When In3AuNi2Mg3 (space group P-62m, no. 189) is calculated with r2SCAN, the avg. Bader vol. (Mg) is 6.0 Å^3, the avg. Bader vol. (Ni) is 19.5 Å^3, the avg. Bader vol. (Au) is 30.5 Å^3 and the avg. Bader vol. (In) is 23.8 Å^3.
When Fe2Mg4LiH13 (space group P6_3/mmc, no. 194) is calculated with r2SCAN, the energy offset between the first and second valence bands is 0.00 eV.
We ran a dielectric-dependent hybrid + SOC on the interface of β-(AlxGa1−x)2O3 (x = 0.625) with β-AlInxGa1−xO3 (x = 0.25), (010) orientation, at the in-plane lattice constant of β-Al1.25In0.25Ga0.5O3 (remark: this method failed a lab check: barrier for holes) and found that its Ev(first layer) - Ev(second layer) is 0.006 eV.
We ran r2SCAN on SnMgCa (space group P2_1/m, no. 11) and found that its electron density-of-states effective mass is 0.42 m0, its conduction band effective density of states Nc at 300 K is 6.9e+18 per cm³, its energy separation between the two lowest conduction bands is 0.31 eV, its hole effective mass is 0.37 m0, its hole density-of-states effective mass is 0.56 m0 and its effective density of states for holes at T = 300 K is 1e+19 per cm³.
We ran PBE0 on Zn2KBO3Cl2 (space group R32, no. 155) (-0.75% biaxial strain in the (0001) plane) and found that its calculated Eg^dir is 6.688 eV, its E(ε) − E(0) is 0.819 meV atom⁻¹ and its direction-averaged in-plane stress σip (positive for tension) is -0.819 GPa.
We ran r2SCAN on SnNb (space group P2_13, no. 198) and found that its net magnetization is 0.00 μ_B/atom.
When Bi3O2Se3 (space group I4/mmm, no. 139) is calculated with r2SCAN+rVV10, the atomic volume is 22.6 Å³/atom.
We ran r2SCAN on YZrCu (space group Cmcm) and found that its unscreened Drude plasma frequency ħω_p is 3.28 eV, its minimum principal-axis bare plasma energy ħω_p,min is 1.96 eV, its lowest-energy plasmon is 13.58 eV, its plasmonic figure of merit −ε′/ε″ at 633 nm is 0.06, its solar absorptivity of the opaque material is 42 % and its visible light transmission (VLT) through a 10 nm film is 24 %.
When SnSr2Se3 (space group C2/c, no. 15) is calculated with r2SCAN+rVV10, the average net Bader charge per Sr atom is 1.50 e, the average net Bader charge per Sn atom is 0.92 e and the average net Bader charge per Se atom is -1.31 e.
We ran r2SCAN on OsCrTlO6 (space group P312, no. 149) and found that its ρλ figure of merit along the worst transport axis is 70.1 ×10⁻¹⁶ Ω m².
When CdMg3Te4 (space group P-4m2, no. 115) is calculated with r2SCAN, the ordinary refractive index is 2.345 and the refractive index for light polarized along the c axis is 2.330.
When Rh2Mg (space group P6_3/mmc, no. 194) is calculated with r2SCAN, the dip position in the reflection spectrum is 530 nm and the R_min at the reflectivity dip is 57 %.
We ran r2SCAN on the (001) surface of Mo9Se11 (space group Cmcm) (ending in 3 Se over 3 Mo) and found that its vacuum work function is 5.49 eV.
When a barium–calcium defect pair (Ba_Hf–Ca_Hf) in monoclinic HfO2 (space group P2_1/c, no. 14) is calculated with HSE06 (remark: the host may rearrange around Ba_Hf–Ca_Hf(0); the host may rearrange around Ba_Hf–Ca_Hf(-2)), the (2-/0) defect level above the top of the valence band is 1.56 eV and the (2-/0) defect level below the bottom of the conduction band is 4.13 eV.
When AuBa4LiO6 (space group Cmcm, no. 63) is calculated with r2SCAN, the Ba 5p electron count per atom (filled states) is 5.9, the barycentre of the filled part of the Ba 5p band referenced to the valence band edge Ev is -11.11 eV, the Au 5d electron count per atom (filled states) is 8.8, the barycentre of the filled part of the Au 5d band referenced to the valence band edge Ev is -4.78 eV, the O 2p electron count per atom (filled states) is 5.3 and the barycentre of the filled part of the O 2p band referenced to the valence band edge Ev is -1.63 eV.
We ran r2SCAN on In2Ge2S5 (space group Pna2_1, no. 33) and found that its bulk modulus B is 25 GPa.
When TiCoRbTe3 (space group P2_1/m, no. 11) is calculated with r2SCAN+rVV10, the magnitude of the Co quadrupole coupling constant is 31.8 MHz, the Co NQR frequency ν_NQR (highest line) is 6.53 MHz, the principal component of the electric field gradient at the titanium site is -2.38 ×10²¹ V/m², the EFG asymmetry parameter η at the Ti site is 0.49, the magnitude of the Ti quadrupole coupling constant is 14.2 MHz and the Ti NQR frequency ν_NQR (highest line) is 2.97 MHz.
We ran r2SCAN on FeRh5In4 (space group P4/mmm) and found that its In 5p electron count per atom (filled states) is 2.0 and its occupied In 5p band center relative to the Fermi level is -4.20 eV.
When Zn2Au4Y (space group I4/mmm, no. 139) is calculated with r2SCAN, the atomic volume is 18.1 Å³/atom.
We ran PBEsol on NaKSe (space group P4/nmm) (remark: without LO-TO splitting) and found that its highest-frequency Γ mode without LO–TO splitting is 202 1/cm.
When Fe2NbTe3 (space group P21/m) is calculated with r2SCAN+rVV10, the shear modulus of elasticity is 20.1 GPa, the Young's modulus of elasticity is 49.5 GPa, the lateral contraction ratio ν is 0.23, the ρ is 6.74 g/cm^3, the inverse volume compressibility is 27.0 GPa and the universal anisotropic index is 2.7.
We ran r2SCAN+rVV10 on KTl2SbI6 (space group R3) and found that its K 3p electron count per atom (filled states) is 6.0, its barycentre of the filled part of the K 3p band referenced to the valence band edge Ev is -13.14 eV, its Tl 6s electron count per atom (filled states) is 2.0, its barycentre of the filled part of the Tl 6s band referenced to the valence band edge Ev is -3.90 eV, its Tl 6p electron count per atom (filled states) is 0.9 and its Sb 5s electron count per atom (filled states) is 2.0.
When PdCs2I6 (space group I4/mmm, no. 139) is calculated with HSE06, the calculated energy gap is 0.97 eV.
We ran r2SCAN+U shifted to the HSE06 gap on sarcopside-type Co3P2O8 (space group P2_1/c, no. 14) and found that its lowest photon energy with direct absorption coefficient α_dir ≥ 1 μm⁻¹ is 4.74 eV, its calculated blueshift of the absorption onset from the bandgap is 0.25 eV, its lowest photon energy with direct absorption coefficient α_dir ≥ 10 μm⁻¹ is 5.85 eV, its direct-transition absorption coefficient α(589 nm) is 0.00 per μm and its ideal solar cell efficiency for a 0.5 μm thick absorber with direct absorption only is 0.0 %.
We ran r2SCAN on Ga5Pt3Si (space group C2/c, no. 15) and found that its Drude plasma frequency is 6.22 eV, its Fermi velocity vF (rms) is 8.58 ×10⁵ m/s, its electrical resistivity times electron MFP is 11.7 ×10⁻¹⁶ Ω m², its plasma frequency along the direction where it is lowest is 6.02 eV, its ħω_p (max) is 6.32 eV and its best-axis ρλ is 11.0 ×10⁻¹⁶ Ω m².
When Ag2NiAlF7 (space group Imma) is calculated with r2SCAN+U, the energy separation to the next valence band of the same spin is 0.00 eV.
When C10H9F3N2O (space group P21) is calculated with r2SCAN+rVV10 shifted to the HSE06 gap, the lowest photon energy with direct absorption coefficient α_dir ≥ 1 μm⁻¹ is 3.87 eV, the calculated blueshift of the absorption onset from the bandgap is 0.01 eV, the lowest photon energy with direct absorption coefficient α_dir ≥ 10 μm⁻¹ is 3.88 eV, the direct-transition absorption coefficient α(589 nm) is 0.00 per μm and the ideal solar cell efficiency for a 0.5 μm thick absorber with direct absorption only is 0.1 %.
We ran r2SCAN+rVV10 on CuTlSe (space group P4/nmm, no. 129) and found that its principal component of the electric field gradient at the selenium site is -0.032 ×10²¹ V/m² and its EFG asymmetry parameter η at the Se site is 0.00.
When FeSn2V3P6O24 (space group P1, no. 1) is calculated with r2SCAN+U, the calculated energy gap is 0.80 eV.
When CrFr4Po4 (space group I-42m, no. 121) is calculated with r2SCAN+rVV10, the E_hull is 85 meV atom⁻¹, the ρ is 6.26 g/cm^3 and the E_form (SOC) is -0.667 eV atom⁻¹.
When Ti2Mn6Ca7SrO24 (space group Amm2, no. 38) is calculated with r2SCAN+U, the magnitude of the Ti quadrupole coupling constant is 19.2 MHz and the Ti NQR frequency ν_NQR (highest line) is 4.11 MHz.
We ran r2SCAN+rVV10 on Bi2BeFr4 (space group R-3m, no. 166) and found that its first-neighbor distance r(Be–Bi) is 2.34 angstrom, its first-neighbor distance r(Fr–Be) is 3.91 angstrom and its first-neighbor distance r(Fr–Bi) is 3.91 angstrom.